Computed values

crystal	method	remark	result
W$_{0.5}$Mo$_{0.5}$S$_{2}$/MoTe$_{2}$ van der Waals heterostructure	r2SCAN+rVV10	-	areal binding energy 17.5 meV/Å²; interlayer distance d 3.65 Å; interfacial dipole shift 0.0906 eV
MoO$_{3}$/GaSe van der Waals heterostructure	r2SCAN+rVV10	unreliable, as it has next to no gap	areal binding energy 9.49 meV/Å²